Crystal  Space group  Method  Result
LaPb3  #221  DFT-PBEsol  volume of the unit cell 115.8 Å³; number of atoms in the cell 4
BaCaZn  P4/nmm  PET-OMAD-S (machine-learned potential)  volume of the unit cell 204.7 Å³; number of atoms in the cell 6; volume per atom 34.11 Å³
KAuMoS4  #82  DFT (r2SCAN)  volume of the unit cell 365.7 Å³; number of formula units Z 2
silicon(IV) oxide  #230  DFT (r2SCAN)  volume of the unit cell (Z = 24) 1040 Å³